DFT results

[r2SCAN+rVV10] C-type O3Pm2: volume of the conventional unit cell = 1331 Å³, number of formula units Z = 16, volume per atom = 16.64 Å³
[r2SCAN+rVV10] Cl2O8Pb3V2 (P2/c): cell volume V (Z = 2) = 437.1 Å³
[PBE] Hf (Fm-3m): unit cell volume = 90.21 Å³, number of atoms in the cell = 4
[PBE+D3] CdSeTeZn (R3m): conventional cell volume (hexagonal axes) = 350.6 Å³, number of atoms in the cell = 12, volume per atom = 29.21 Å³
[HSE06] Ta7Ni (Im-3m): volume of the conventional unit cell (Z = 2) = 273.4 Å³
[r2SCAN] B6GdTi2 (P6/mmm): cell volume (Z = 1) = 87.03 Å³, volume per atom = 9.670 Å³
[LDA] CdIn2O6Si (R-3): unit cell volume (hexagonal axes, 30 atoms) = 330.7 Å³
[r2SCAN] As11Zr10 (P-6m2): cell volume (Z = 1) = 442.3 Å³
[r2SCAN+D3(BJ)] S3SeSnTi (Pm): unit cell volume (Z = 1) = 132.7 Å³
[r2SCAN+rVV10] AlGaMgSe2Te2 (C2): unit cell volume = 399.7 Å³, number of formula units Z = 2
[r2SCAN] Sr2Lu2O5 (P4/mmm): conventional cell volume (Z = 1) = 143.9 Å³
[LDA] rock-salt MgO: volume of the conventional unit cell = 72.20 Å³, number of atoms in the cell = 8
[r2SCAN+rVV10] HfSnTe8Zr2 (P2/m): unit cell volume = 380.7 Å³, number of formula units Z = 1
[r2SCAN+rVV10] HgPoSn (P4/nmm): unit cell volume = 187.1 Å³, number of formula units Z = 2
[MACE-MPA-0+D3(BJ) (machine-learned potential)] CdI2-type Se2Sn: conventional cell volume (Z = 1) = 77.30 Å³
[Hartree-Fock+SOC] AlI4Li (I-4): unit-cell volume = 624.8 Å³, number of formula units Z = 2
[r2SCAN+rVV10] B2CaGeO6 (R-3): unit cell volume (hexagonal axes, Z = 3) = 297.3 Å³
[HSEsol] Cs2NaBi (P63/mmc): volume of the unit cell = 367.5 Å³, number of atoms in the cell = 8
[r2SCAN+rVV10] In5Sb3SnTe (P1): volume of the conventional unit cell = 352.5 Å³, number of atoms in the cell = 10
[r2SCAN] Li3Sr2C6O6N6F (P63/m): volume of the conventional unit cell (48 atoms) = 493.4 Å³
[r2SCAN] CsKSSe (P3m1): cell volume V = 152.7 Å³, number of atoms in the cell = 4
[r2SCAN] F7FeIrK (Imma): volume of the unit cell = 602.4 Å³, number of formula units Z = 4
[r2SCAN+rVV10] AlI4Na (I41/a): unit cell volume (Z = 4) = 1001 Å³
[PBEsol+D3(BJ)] CsCl-type CsBr (Pm-3m): cell volume = 71.73 Å³, number of formula units Z = 1